Calculated properties

r2SCAN gives Ca3MgZn3 (P21/m) an E_hull of 41 meV/atom, a cohesive energy of the solid of 1.97 eV atom⁻¹, a total DOS at the Fermi energy of 0.67 per eV per atom, a bare electronic specific heat coefficient γ of 10.99 mJ/(mol K²) and a mass per unit volume of 2.97 g/cm^3.
r2SCAN predicts that AlCrHf2 (No. 123) has an E_hull of 121 meV/atom, a cohesive energy of the solid of 5.09 eV atom⁻¹, a total DOS at the Fermi energy of 0.61 per eV per atom, a bare electronic specific heat coefficient γ of 5.72 mJ/(mol K²), a mass per unit volume of 10.25 g/cm^3 and a formation energy with SOC of -0.144 eV atom⁻¹.
r2SCAN gives AlLa2Pt3Si4 (No. 115) an E_hull of 16 meV/atom, a cohesive energy of the solid of 5.81 eV atom⁻¹, a total DOS at the Fermi energy of 0.34 per eV per atom, a bare electronic specific heat coefficient γ of 8.0 mJ/(mol K²), a mass per unit volume of 9.05 g/cm^3 and a formation energy with SOC of -1.092 eV atom⁻¹.
r2SCAN gives Ca3Ga3Mg (No. 63) an E_hull of 40 meV/atom, a cohesive energy of the solid of 2.79 eV atom⁻¹, a total DOS at the Fermi energy of 0.59 per eV per atom, a bare electronic specific heat coefficient γ of 9.73 mJ/(mol K²) and a mass per unit volume of 3.28 g/cm^3.
r2SCAN predicts that AlNiY4 (No. 216) has an E_hull of 0.0 meV/atom, a cohesive energy of the solid of 4.44 eV atom⁻¹, a total DOS at the Fermi energy of 1.01 per eV per atom, a bare electronic specific heat coefficient γ of 14.22 mJ/(mol K²) and a mass per unit volume of 4.84 g/cm^3.
r2SCAN gives B2Fe (No. 194) an E_hull of 68 meV/atom, a cohesive energy of the solid of 5.79 eV atom⁻¹, a total DOS at the Fermi energy of 0.28 per eV per atom, a bare electronic specific heat coefficient γ of 1.98 mJ/(mol K²) and a mass per unit volume of 5.65 g/cm^3.
r2SCAN gives AgAl2Ga5 (No. 1) an E_hull of 98 meV/atom, a cohesive energy of the solid of 2.94 eV atom⁻¹, a total DOS at the Fermi energy of 0.33 per eV per atom, a bare electronic specific heat coefficient γ of 6.16 mJ/(mol K²) and a mass per unit volume of 5.99 g/cm^3.
r2SCAN predicts that Pt2RhSc3 (No. 65) has an E_hull of 18 meV/atom, a cohesive energy of the solid of 6.03 eV atom⁻¹, a total DOS at the Fermi energy of 0.58 per eV per atom, a bare electronic specific heat coefficient γ of 8.16 mJ/(mol K²), a mass per unit volume of 10.02 g/cm^3 and a formation energy with SOC of -1.203 eV atom⁻¹.
r2SCAN gives InLaSc (No. 129) an E_hull of 6 meV/atom, a cohesive energy of the solid of 3.94 eV atom⁻¹, a total DOS at the Fermi energy of 0.46 per eV per atom, a bare electronic specific heat coefficient γ of 3.24 mJ/(mol K²) and a mass per unit volume of 5.48 g/cm^3.
r2SCAN predicts that Cu2SnY2 (No. 71) has an E_hull of 78 meV/atom, a cohesive energy of the solid of 4.33 eV atom⁻¹, a total DOS at the Fermi energy of 0.67 per eV per atom, a bare electronic specific heat coefficient γ of 7.85 mJ/(mol K²), a mass per unit volume of 6.68 g/cm^3 and a formation energy with SOC of -0.470 eV atom⁻¹.
r2SCAN predicts that PS3Y4 (No. 65) has an E_hull of 1 meV/atom, a cohesive energy of the solid of 5.80 eV atom⁻¹, a total DOS at the Fermi energy of 0.40 per eV per atom, a bare electronic specific heat coefficient γ of 7.52 mJ/(mol K²) and a mass per unit volume of 4.64 g/cm^3.
r2SCAN predicts that PScTe (No. 62) has an E_hull of 97 meV/atom, a cohesive energy of the solid of 4.31 eV atom⁻¹, a total DOS at the Fermi energy of 0.05 per eV per atom, a bare electronic specific heat coefficient γ of 0.36 mJ/(mol K²), a mass per unit volume of 5.31 g/cm^3 and a formation energy with SOC of -1.077 eV atom⁻¹.
r2SCAN predicts that Sr2RuN2 (I4/mmm) has an E_hull of 61 meV/atom, a cohesive energy of the solid of 4.50 eV atom⁻¹, a total DOS at the Fermi energy of 0.12 per eV per atom, a bare electronic specific heat coefficient γ of 1.40 mJ/(mol K²) and a mass per unit volume of 5.26 g/cm^3.
r2SCAN gives MoRuTi3 (No. 63) an E_hull of 48 meV/atom, a cohesive energy of the solid of 5.55 eV atom⁻¹, a total DOS at the Fermi energy of 0.82 per eV per atom, a bare electronic specific heat coefficient γ of 9.70 mJ/(mol K²) and a mass per unit volume of 7.26 g/cm^3.
r2SCAN gives Ta3Nb2 (I4/mmm) an E_hull of 9 meV/atom, a cohesive energy of the solid of 7.34 eV atom⁻¹, a total DOS at the Fermi energy of 1.33 per eV per atom, a bare electronic specific heat coefficient γ of 15.70 mJ/(mol K²), a mass per unit volume of 13.43 g/cm^3 and a formation energy with SOC of -0.001 eV atom⁻¹.
r2SCAN gives Co2PdY5 (No. 140) an E_hull of 36 meV/atom, a cohesive energy of the solid of 4.53 eV atom⁻¹, a total DOS at the Fermi energy of 0.79 per eV per atom, a bare electronic specific heat coefficient γ of 14.96 mJ/(mol K²) and a mass per unit volume of 5.90 g/cm^3.
r2SCAN predicts that Ba2Ca3Si4 (No. 12) has an E_hull of 105 meV/atom, a cohesive energy of the solid of 3.68 eV atom⁻¹, a total DOS at the Fermi energy of 0.31 per eV per atom, a bare electronic specific heat coefficient γ of 6.66 mJ/(mol K²) and a mass per unit volume of 3.16 g/cm^3.
r2SCAN predicts that Ca2Ga3Pt4Ti (No. 115) has an E_hull of 23 meV/atom, a cohesive energy of the solid of 4.96 eV atom⁻¹, a total DOS at the Fermi energy of 0.46 per eV per atom, a bare electronic specific heat coefficient γ of 10.8 mJ/(mol K²), a mass per unit volume of 9.93 g/cm^3 and a formation energy with SOC of -0.940 eV atom⁻¹.
r2SCAN predicts that AsCoSc4 (No. 62) has an E_hull of 30 meV/atom, a cohesive energy of the solid of 4.57 eV atom⁻¹, a total DOS at the Fermi energy of 0.45 per eV per atom, a bare electronic specific heat coefficient γ of 6.36 mJ/(mol K²) and a mass per unit volume of 4.47 g/cm^3.
r2SCAN gives Al2Mg3 (No. 213) an E_hull of 0.0 meV/atom, a cohesive energy of the solid of 2.48 eV atom⁻¹, a total DOS at the Fermi energy of 0.33 per eV per atom, a bare electronic specific heat coefficient γ of 3.90 mJ/(mol K²) and a mass per unit volume of 2.14 g/cm^3.
r2SCAN gives AlSc2 (No. 194) an E_hull of 0.0 meV/atom, a cohesive energy of the solid of 4.26 eV atom⁻¹, a total DOS at the Fermi energy of 0.90 per eV per atom, a bare electronic specific heat coefficient γ of 6.39 mJ/(mol K²) and a mass per unit volume of 3.04 g/cm^3.
r2SCAN+rVV10 predicts that La6YTe8 (Fm-3m) has an E_hull of 5 meV/atom, a cohesive energy of the solid of 5.14 eV atom⁻¹, a total DOS at the Fermi energy of 0.53 per eV per atom, a bare electronic specific heat coefficient γ of 18.8 mJ/(mol K²), a mass per unit volume of 6.08 g/cm^3 and a formation energy with SOC of -1.815 eV atom⁻¹.
r2SCAN predicts that Nb4Ta3Zr (No. 123) has an E_hull of 58 meV/atom, a cohesive energy of the solid of 6.86 eV atom⁻¹, a total DOS at the Fermi energy of 1.53 per eV per atom, a bare electronic specific heat coefficient γ of 28.80 mJ/(mol K²), a mass per unit volume of 11.25 g/cm^3 and a formation energy with SOC of 0.050 eV atom⁻¹.
r2SCAN predicts that Sc2CoCu (P4/mmm) has an E_hull of 29 meV/atom, a cohesive energy of the solid of 4.43 eV atom⁻¹, a total DOS at the Fermi energy of 0.64 per eV per atom, a bare electronic specific heat coefficient γ of 6.00 mJ/(mol K²) and a mass per unit volume of 5.39 g/cm^3.
r2SCAN gives CaLa8Rh4 (No. 12) an E_hull of 26 meV/atom, a cohesive energy of the solid of 4.80 eV atom⁻¹, a total DOS at the Fermi energy of 0.81 per eV per atom, a bare electronic specific heat coefficient γ of 24.8 mJ/(mol K²) and a mass per unit volume of 5.82 g/cm^3.
r2SCAN predicts that CoNi2InB (P4/mmm) has an E_hull of 107 meV/atom, a cohesive energy of the solid of 4.65 eV atom⁻¹, a total DOS at the Fermi energy of 0.42 per eV per atom, a bare electronic specific heat coefficient γ of 4.90 mJ/(mol K²) and a mass per unit volume of 8.62 g/cm^3.
r2SCAN predicts that Rh2SbTe (No. 187) has an E_hull of 34 meV/atom, a cohesive energy of the solid of 4.35 eV atom⁻¹, a total DOS at the Fermi energy of 0.52 per eV per atom, a bare electronic specific heat coefficient γ of 4.88 mJ/(mol K²), a mass per unit volume of 9.66 g/cm^3 and a formation energy with SOC of -0.418 eV atom⁻¹.
r2SCAN gives CaCs2F6Rb (No. 225) an E_hull of 111 meV/atom, a cohesive energy of the solid of 3.89 eV atom⁻¹, a total DOS at the Fermi energy of 0.82 per eV per atom, a bare electronic specific heat coefficient γ of 19.2 mJ/(mol K²) and a mass per unit volume of 3.80 g/cm^3.
r2SCAN+rVV10 predicts that Bi2Ca2Sn (No. 194) has an E_hull of 104 meV/atom, a cohesive energy of the solid of 3.24 eV atom⁻¹, a total DOS at the Fermi energy of 0.19 per eV per atom, a bare electronic specific heat coefficient γ of 2.25 mJ/(mol K²), a mass per unit volume of 6.40 g/cm^3 and a formation energy with SOC of -0.635 eV atom⁻¹.
r2SCAN predicts that Fe2NbSc (No. 123) has an E_hull of 160 meV/atom, a cohesive energy of the solid of 4.91 eV atom⁻¹, a total DOS at the Fermi energy of 0.32 per eV per atom, a bare electronic specific heat coefficient γ of 3.00 mJ/(mol K²) and a mass per unit volume of 6.95 g/cm^3.
r2SCAN+U predicts that AgK4Np3O12 (No. 229) has an E_hull of 15 meV/atom, a total DOS at the Fermi energy of 0.17 per eV per atom, a bare electronic specific heat coefficient γ of 8.2 mJ/(mol K²), a mass per unit volume of 6.28 g/cm^3 and a Fermi-level density of states g(E_F) in the presence of SOC of 0.18 per eV per atom.
r2SCAN predicts that NiRh2Se2 (No. 72) has an E_hull of 72 meV/atom, a cohesive energy of the solid of 4.39 eV atom⁻¹, a total DOS at the Fermi energy of 0.39 per eV per atom, a bare electronic specific heat coefficient γ of 4.55 mJ/(mol K²) and a mass per unit volume of 9.32 g/cm^3.